Computed values

With PET-MAD-S 1.6 (machine-learned potential), we obtain for Ti₂TaMoC₃ (P1̄) a K0 of 193 GPa. With r2SCAN+rVV10, we obtain for Na₂PaU₂Se₆ (C2/m) a m(Pa) of 1.09 μB and a m(U) of 2.58 μB. In the lab, Ta2Se8I (I422) shows a band gap of 0.26 eV (full Peierls gap, below 263 K transition, resistivity vs temperature). Calculations on Ta₂Se₈I (I422) with DFT-HSE06 yield a calculated electronic band gap of 0.0 eV. Calculations on NdNi₂Sn₂ (I4/mmm) with DFT-r2SCAN yield an orbital-resolved DOS at EF for Nd 5d (eV⁻¹ per Nd atom) of 0.87, an orbital-resolved DOS at EF for Ni 3d (eV⁻¹ per Ni atom) of 0.77, an orbital-resolved DOS at EF for Sn 5s (eV⁻¹ per Sn atom) of 0.044 and an orbital-resolved DOS at EF for Sn 5p (eV⁻¹ per Sn atom) of 0.34. Calculations on Ga₃Sn₅ (P4/mmm) with DFT-r2SCAN yield a mean Ga Bader volume of 21.0 Å^3 and a mean Sn Bader volume of 25.9 Å^3. With DFT-r2SCAN, we obtain for Sr₂Pd₁₅Bi₂ (R3̄m) a free-carrier plasma energy without interband screening of 2.21 eV, a minimum unscreened ħω_p over polarizations of 2.16 eV, a plasmonic FOM (−Re ε/Im ε) at 633 nm of 0.31, an opaque-surface solar absorptance α_sol of 36 %, a T_lum (film thickness 10 nm) of 23 % and a width of the energy range where the principal components of Re ε differ in sign of 0.00 eV. With r2SCAN with HSE06 band edges, we obtain for a Cd-site vacancy in CdGaON (Pca2₁) (at the chemical potentials of the host's decomposition phases) a defect formation enthalpy with the Fermi energy at midgap of 3.82 eV. With DFT-r2SCAN, we obtain for ZnGa₂ (I4/mmm) a R at λ = 450 nm of 92 %, a R at λ = 550 nm of 92 %, a R at λ = 633 nm of 92 % and a R at λ = 650 nm of 92 %. Calculations on SnVF₅ (Immm) (AFM, alternating (001) planes) with DFT-PBEsol yield a density of electronic states g(E) within roughly 0.4 eV on either side of the Fermi level of 0.456 states/eV per atom, a largest local spin magnetic moment μ_spin of 1.599 μB and an energy relative to the solution obtained from ferromagnetic initial spins of 4.07 meV per V atom. Calculations on TeAsCl (P6₃mc) (+2.4% [11̄00] uniaxial strain, lateral dimensions fixed) with rVV10 yield a frequency of the lowest Γ-point optical mode (negative values denote imaginary frequencies) of 25.15 cm⁻¹. With DFT-r2SCAN, we obtain for Ti 2p in Ti₄GeSi₇ (I2₁2₁2₁) (reference: titanium, in space group 194) an EB referred to the Fermi level of 453.48 eV, a shift in binding energy of -0.32 eV, an initial-state contribution to the binding energy shift of -0.52 eV and a core-hole screening contribution to the binding energy shift of 0.20 eV. Calculations on Sc5CuIn4 (P4/mmm) with DFT-r2SCAN yield a number of electrons in occupied 5p states per In atom of 2.5 and a band center ε_5p − EF of occupied In states of -2.56 eV. Calculations on electron transport in beta-ThSiO₄ with r2SCAN+SOC (remark: The electrons are so heavy that they may hop rather than move in bands, which the calculation assumes) yield a S (600 K, doping 1e+18 cm⁻³) of -831 uV/K, a S (600 K, doping 1e+19 cm⁻³) of -632 uV/K, a S (600 K, doping 1e+20 cm⁻³) of -434 uV/K and a S (600 K, doping 1e+21 cm⁻³) of -234 uV/K. With r2SCAN+rVV10, we obtain for the (010) surface of NbRu2NiAl2 (Amm2) (4.2 Å film) an electron work function of 4.7 eV. Calculations on C₆H₆CeNO₈S (P1̄) with r2SCAN+rVV10 yield a ΔHf of -1.0 eV atom⁻¹. Calculations on ZnGa2GeN4 (I-42m) with a model fitted to full electron-phonon transport (PBEsol, on bands fitted to HSE06's) yield a maximum n-type power factor (direction-averaged, from a model fitted to full matrix elements) of 16 μW/(cm K²). With DFT-r2SCAN, we obtain for ThGe₂(111) surface (Cmcm) an electron work function of 3.5 eV. Calculations on CuIn5Te8 (P-42m) with r2SCAN+rVV10 yield a Te 5s-band center vs. VBM (occupied states) of -11.17 eV, a number of electrons in occupied 5p states per Te atom of 4.3 and a Te 5p-band center vs. VBM (occupied states) of -2.66 eV. With DFT-r2SCAN, we obtain for Ti₂NbIr₅ (Pbam) a maximum ρλ over the transport axes of 21.9 ×10⁻¹⁶ Ω m². With r2SCAN+U+rVV10, we obtain for KCdCo₂Cl₈ (P1̄) an E above hull of 99 meV per atom and a crystallographic density Dx of 3.07 g/cm3. With vdW-DF3-opt2, we obtain for L12 AuCu₃ (Pm3̄m) (applied [001]–[110] shear of +2.4%) a density of electronic states g(E) within roughly 0.2 eV on either side of the Fermi level of 0.295 states/eV per atom, a Fermi velocity averaged over the Fermi surface of 8.590 10⁵ m/s, a strain energy of 1.076 meV per atom and a shear stress of 1.474 GPa. With DFT-r2SCAN, we obtain for Zn₃CrN₄ (Pmn2₁) (at 600 kelvin) a κph of 13 W/mK, an isotopically pure lattice thermal conductivity of 13 W/mK, a lattice thermal conductivity at a crystallite size of 100 nm of 5.9 W/mK, a lattice thermal diffusivity of 3.7 mm²/s, an isochoric heat capacity Cv of 3.35 MJ/(m³ K) and an anharmonic linewidth/frequency (heat-capacity-weighted, %) of 3.5. With DFT-HSE06, we obtain for AgCuCdSiTe₄ (I4̄) a V/N of 30 Å^3/atom. With DFT-r2SCAN, we obtain for V₄CrMo (Cmmm) a Debye temperature ΘD from the average sound velocity of 390.5 K.